Simulation summary

At the r²SCAN level, BaNp(PO₄)₂ (C2/c) shows a minimum phosphorus–oxygen bond distance d_min of 1.53 Å, a minimum neptunium–oxygen bond distance d_min of 2.29 Å and a minimum barium–oxygen bond distance d_min of 2.73 Å.

According to vdW-DF-cx, AlSiP (R3m) (+0.75% biaxial strain in the (11-20) plane) has a calculated direct gap Eg,dir of 1.821 eV.